At the DFT-r2SCAN level, CrIr$_{2}$Zn$_{2}$ (I4/mmm, No. 139) shows a mean Bader charge (Cr) of 1.11 e, a mean Bader charge (Ir) of -0.94 e and a mean Bader charge (Zn) of 0.38 e.
At the DFT-r2SCAN level, Ra$_{2}$As$_{6}$O$_{11}$ (P1, No. 1) shows a mean Bader charge (Ra) of 1.72 e, a mean Bader charge (As) of 1.73 e and a mean Bader charge (O) of -1.26 e.
At the DFT-r2SCAN level, CuPd$_{4}$Se$_{8}$ (R$\bar{3}$m, No. 166) shows a mean Bader charge (Cu) of 0.52 e, a mean Bader charge (Pd) of 0.32 e and a mean Bader charge (Se) of -0.23 e.
At the DFT-r2SCAN level, BaLaReN$_{4}$ (P2$_{1}$/m, No. 11) shows a mean Bader charge (Ba) of 1.54 e, a mean Bader charge (La) of 1.97 e, a mean Bader charge (Re) of 2.16 e and a mean Bader charge (N) of -1.42 e.
At the r2SCAN+U level, Cu₃ErBa₂O₆ (P4/mmm, No. 123) shows a mean Bader charge (Ba) of 1.53 e, a mean Bader charge (Er) of 2.21 e, a mean Bader charge (Cu) of 0.86 e and a mean Bader charge (O) of -1.31 e.
At the r2SCAN+rVV10 level, 1T-HfS$_{2}$ shows a mean Bader charge (Hf) of 2.24 e and a mean Bader charge (S) of -1.12 e.
According to DFT-r2SCAN, YCo2Al5 (Immm) has a mean Bader charge (Y) of 1.69 e, a mean Bader charge (Co) of -4.06 e and a mean Bader charge (Al) of 1.29 e.
According to r2SCAN+rVV10, TlCuOsCl$_{6}$ (C2, No. 5) has a mean Bader charge (Tl) of 0.79 e, a mean Bader charge (Cu) of 0.89 e, a mean Bader charge (Os) of 1.38 e and a mean Bader charge (Cl) of -0.51 e.
According to DFT-r2SCAN, rock salt CaS (Fm$\bar{3}$m, No. 225) has a mean Bader charge (Ca) of 1.52 e and a mean Bader charge (S) of -1.52 e.
According to DFT-r2SCAN, Cu3Au2Zn3 (Pmmm) has a mean Bader charge (Cu) of 0.10 e, a mean Bader charge (Au) of -0.75 e and a mean Bader charge (Zn) of 0.40 e.
At the r2SCAN+rVV10 level, C13H17Cl2NO (P21) shows a mean Bader charge (C) of 0.11 e, a mean Bader charge (H) of 0.11 e, a mean Bader charge (O) of -1.20 e, a mean Bader charge (N) of -1.10 e and a mean Bader charge (Cl) of -0.50 e.
At the DFT-r2SCAN level, MgTa$_{3}$Ru$_{4}$ (Pmmm, No. 47) shows a mean Bader charge (Mg) of 1.59 e, a mean Bader charge (Ta) of 1.24 e and a mean Bader charge (Ru) of -1.33 e.
According to DFT-r2SCAN, Ca$_{4}$GeSb (P4/mmm, No. 123) has a mean Bader charge (Ca) of 1.32 e, a mean Bader charge (Ge) of -2.89 e and a mean Bader charge (Sb) of -2.38 e.
According to DFT-r2SCAN, Y$_{4}$NiAg$_{3}$ (P4/mmm, No. 123) has a mean Bader charge (Y) of 1.56 e, a mean Bader charge (Ni) of -1.67 e and a mean Bader charge (Ag) of -1.52 e.
According to DFT-r2SCAN, CaZn$_{2}$Ga$_{3}$ (Immm, No. 71) has a mean Bader charge (Ca) of 1.34 e, a mean Bader charge (Zn) of -0.29 e and a mean Bader charge (Ga) of -0.25 e.
According to r2SCAN+U, Li2AgUCl8 (P-1) has a mean Bader charge (Li) of 0.91 e, a mean Bader charge (Ag) of 0.62 e, a mean Bader charge (U) of 2.54 e and a mean Bader charge (Cl) of -0.62 e.
At the r2SCAN+rVV10 level, C$_{24}$H$_{16}$Cd$_{2}$N$_{14}$O$_{6}$ (P$\bar{1}$, No. 2) shows a mean Bader charge (Cd) of 1.34 e, a mean Bader charge (C) of 0.28 e, a mean Bader charge (O) of -0.57 e, a mean Bader charge (N) of -0.54 e and a mean Bader charge (H) of 0.10 e.
At the DFT-r2SCAN level, Sr2MgAg3Zn4 (P-4m2) shows a mean Bader charge (Sr) of 1.38 e, a mean Bader charge (Mg) of 1.35 e, a mean Bader charge (Ag) of -0.85 e and a mean Bader charge (Zn) of -0.39 e.
At the r2SCAN+U+rVV10 level, KLiFeCl$_{4}$ (P2$_{1}$, No. 4) shows a mean Bader charge (K) of 0.87 e, a mean Bader charge (Li) of 0.91 e, a mean Bader charge (Fe) of 1.35 e and a mean Bader charge (Cl) of -0.78 e.
According to DFT-r2SCAN, SrPdPtSn2 (I-4m2) has a mean Bader charge (Sr) of 1.46 e, a mean Bader charge (Pd) of -0.70 e, a mean Bader charge (Pt) of -1.16 e and a mean Bader charge (Sn) of 0.21 e.
According to r2SCAN+rVV10, C$_{16}$H$_{13}$ClN$_{2}$S (P$\bar{1}$, No. 2) has a mean Bader charge (C) of 0.13 e, a mean Bader charge (H) of 0.04 e, a mean Bader charge (N) of -1.30 e, a mean Bader charge (S) of 0.23 e and a mean Bader charge (Cl) of -0.25 e.
At the DFT-r2SCAN level, TiTaW14 (Cmmm) shows a mean Bader charge (Ti) of 1.29 e, a mean Bader charge (Ta) of 0.73 e and a mean Bader charge (W) of -0.14 e.
At the r2SCAN+rVV10 level, NaTl$_{3}$In$_{2}$Br$_{6}$ (C2/m, No. 12) shows a mean Bader charge (Na) of 0.88 e, a mean Bader charge (Tl) of 0.66 e, a mean Bader charge (In) of 0.72 e and a mean Bader charge (Br) of -0.72 e.
At the DFT-r2SCAN level, La$_{2}$Ag$_{2}$Al$_{3}$ (C2/m, No. 12) shows a mean Bader charge (La) of 1.29 e, a mean Bader charge (Ag) of -1.26 e and a mean Bader charge (Al) of -0.02 e.